Simulation summary

BaPdP [P6_3/mmc] | vdW-DF-cx | unit-cell volume 144.1 Å³ | number of atoms in the cell 6
MgTiZn6 [P4/mmm] | PBEsol | unit cell volume 119.2 Å³ | number of atoms in the cell 8